formula	symmetry	method	remark	result
Ba2GaNbO6	P4/mmm, tetragonal	HSE06 hybrid DFT	-	cell volume V (10 atoms) 131.7 Å³
AsV	P63/mmc, hexagonal	r2SCAN meta-GGA	-	volume of the conventional unit cell 133.7 Å³; number of atoms in the cell 8; volume per atom 16.71 Å³
Ir2NbO8V	Immm, orthorhombic	HSE06 hybrid DFT	doubtful	unit cell volume 255.9 Å³; number of atoms in the cell 24
GeHLaNi2	Cmcm, orthorhombic	r2SCAN meta-GGA	-	cell volume 285.2 Å³; number of atoms in the cell 20; volume per atom 14.26 Å³
Ni5Ga3	Cmmm	r2SCAN meta-GGA	-	cell volume V (Z = 2) 184.0 Å³
RbBaSrO6I	R3	DFT (PBEsol)	-	unit-cell volume (hexagonal axes, Z = 3) 546.7 Å³; volume per atom 18.22 Å³
HfSiTe	P4/nmm, tetragonal	optB88-vdW	-	unit cell volume (Z = 2) 137.0 Å³
KCo2O4	P21/m	r2SCAN meta-GGA	-	unit cell volume (Z = 2) 170.0 Å³
CdCl6CsY	P312, trigonal	PET-OMAD-S+D3(BJ) (machine-learned potential)	-	cell volume V (9 atoms) 287.9 Å³
HfSe4Ta	C2/m, monoclinic	r2SCAN+rVV10	-	unit-cell volume 281.9 Å³; number of atoms in the cell 12
FLiMgO4S	Imma, orthorhombic	r2SCAN+U	-	cell volume 345.0 Å³; number of formula units Z 4
Al3Cu3Pt2	P-6m2, hexagonal	DFT (PBEsol)	-	volume of the conventional unit cell (Z = 1) 117.5 Å³; volume per atom 14.69 Å³
BiCsNa2	P-3m1, trigonal	r2SCAN meta-GGA	-	unit cell volume 315.1 Å³; number of formula units Z 2
Al2AsP	P-3m1, trigonal	r2SCAN meta-GGA	-	cell volume 271.5 Å³; number of atoms in the cell 16; volume per atom 16.97 Å³
B3 BeSe	-	AFQMC	-	cell volume 135.2 Å³; number of formula units Z 4
Ti3Ni2In	P4/mmm	r2SCAN meta-GGA	-	unit cell volume 92.40 Å³; number of atoms in the cell 6; volume per atom 15.40 Å³
PtSn2	P21/c, monoclinic	DFT (PBEsol)	-	unit cell volume (Z = 4) 273.1 Å³
NbSi6Ta2	C222, orthorhombic	MACE-MPA-0 (machine-learned potential)	-	volume of the conventional unit cell 261.4 Å³; number of formula units Z 2
TlMgZnBO3Br2	R3	vdW-DF-cx	-	unit-cell volume (hexagonal axes, 27 atoms) 630.6 Å³
GeO4Sn	Cmmm, orthorhombic	DFT (PBEsol)	-	unit cell volume 129.4 Å³; number of atoms in the cell 12
AgCo6Cu	Pmm2, orthorhombic	r2SCAN meta-GGA	-	cell volume V (8 atoms) 93.93 Å³
MoS3	Pbcn, orthorhombic	DFT (PBEsol)	-	volume of the conventional unit cell (Z = 8) 754.9 Å³
AsSc6Sn2	P-62m, hexagonal	r2SCAN meta-GGA	-	cell volume (Z = 1) 201.5 Å³
HfPdZn4	P4/mmm, tetragonal	DFT (PBEsol)	-	unit cell volume 89.50 Å³; number of formula units Z 1
Ga4HgInSe8	P-42m, tetragonal	BEEF-vdW	-	unit cell volume 394.7 Å³; number of formula units Z 1
CdO2Zn	Cm, monoclinic	DFT (PBE)	-	cell volume V 350.2 Å³; number of formula units Z 6
Br2Mn	C2/m, monoclinic	DFT-LDA	-	volume of the conventional unit cell 146.8 Å³; number of atoms in the cell 6
CoNiRuSi6	Imm2, orthorhombic	DFT (PBEsol)	-	unit cell volume (Z = 2) 240.5 Å³; volume per atom 13.36 Å³
Ga4Si	P3m1, trigonal	r2SCAN meta-GGA	-	unit-cell volume (Z = 1) 108.0 Å³; volume per atom 21.59 Å³
Na2Al(OH)4Cl	P4/nmm	r2SCAN meta-GGA	-	volume of the unit cell 282.0 Å³; number of formula units Z 2; volume per atom 11.75 Å³
Al12Pt6Sr	R-3m, rhombohedral	r2SCAN meta-GGA	-	unit-cell volume (hexagonal axes, Z = 3) 979.3 Å³; volume per atom 17.18 Å³
MgMo2S4	Fd-3m, cubic	DFT (PBEsol)	-	unit cell volume 1037 Å³; number of atoms in the cell 56